According to r2SCAN, CsHS2O7 (P-1) has a shear modulus of 5.9 GPa, a Young's modulus of 15.2 GPa, a Poisson ratio of 0.29, a density of 2.91 g/cm³, a hydrostatic bulk modulus of 11.3 GPa and a universal anisotropy index of 2.1.
According to PET-OMAD-S (machine-learned potential), InAlO3 (R3c) has a shear modulus (Hill average) of 95.01 GPa, a Young's modulus (Hill average) of 241.1 GPa, an elastic constant C11 of 362.5 GPa, an elastic constant C12 of 152.9 GPa, an elastic constant C13 of 94.20 GPa and an elastic constant C33 of 223.4 GPa.
At the r2SCAN+rVV10 level, Rb2KLuI6 (Fm-3m) shows a distance to the next valence band of 0.00 eV.
According to r2SCAN, Sc5GeSe5 (C2/m) has an elastic constant (C11) of 139 GPa, an elastic constant (C12) of 27.9 GPa, an elastic constant (C13) of 40.4 GPa, an elastic constant (C22) of 181 GPa, an elastic constant (C23) of 28.2 GPa and an elastic constant (C33) of 146 GPa.
According to r2SCAN + spin-orbit coupling, CaBiCuS3 (P2_1/m) has a valence spin splitting of 0.00 meV, a valence spin splitting coefficient α of 0.00 eV Å, a conduction spin splitting of 0.00 meV and a conduction spin splitting coefficient α of 0.00 eV Å.
At the r2SCAN+U+rVV10 level, the (0001) surface of CsCu5O3 (P-3m1) shows a surface ionization energy of 2.28 eV.
At the r2SCAN level, Ag3Al2V3O12 (Ia-3d) shows a density of 5.21 g/cm³, an energy above competing phases of 34 meV/atom and a cohesive energy of 5.38 eV/atom.
According to r2SCAN+rVV10, Ba2GeSe4 (Ama2) has a mean electron mass of 0.53 m_e.
According to r2SCAN, Sc6CuC4 (Cmcm) has an electrons per atom (filled shells, Sc 3d) of 1.7, an electrons per atom (filled shells, Cu 3d) of 9.7, a band centre from the Fermi level (filled shells, Cu 3d) of -3.56 eV, an electrons per atom (filled shells, C 2p) of 3.5 and a band centre from the Fermi level (filled shells, C 2p) of -1.80 eV.
At the r2SCAN level, La2MgO4 (I4/mmm) shows a strongest infrared line of 102 cm-1, a strongest infrared line's intensity of 1731 km/mol, a total infrared intensity of 6039 km/mol and a highest polar longitudinal frequency of 743 cm-1.
According to r2SCAN, Ra2ScPaO6 (Fm-3m) has an electrons per atom (filled shells, Sc 3d) of 1.2, a band centre from the valence band top (filled shells, Sc 3d) of -2.16 eV, an electrons per atom (filled shells, Pa 6d) of 1.8, a band centre from the valence band top (filled shells, Pa 6d) of -2.66 eV, an electrons per atom (filled shells, Pa 5f) of 1.6 and a band centre from the valence band top (filled shells, Pa 5f) of -1.48 eV.
According to r2SCAN, Na8PbSi6O18 (R-3m) has an energy above hull of 0.0 meV/atom, a cohesive energy of 5.26 eV/atom, a density of 3.46 g/cm³ and a formation energy with spin-orbit coupling of -2.505 eV/atom.
At the r2SCAN level, K2PtH2F8 (P21/c) shows a nearest neighbours (H–F) of 0.96 Å, a nearest neighbours (Pt–F) of 1.94 Å and a nearest neighbours (K–F) of 2.63 Å.
At the HSE06 level, Na2Ni2TeO6 (C2/m) shows a computed band gap of 4.07 eV.
At the optPBE-vdW level, InGaS2Te (Cc) shows a volume of 29.7 Å³/atom.
At the r2SCAN level, RuRh3Pt4 (C2/m) shows an elastic constant (C44) of 109 GPa, an elastic constant (C55) of 118 GPa, an elastic constant (C66) of 127 GPa, an elastic constant (C15) of 4.1 GPa, an elastic constant (C25) of -29.9 GPa and an elastic constant (C35) of 25.6 GPa.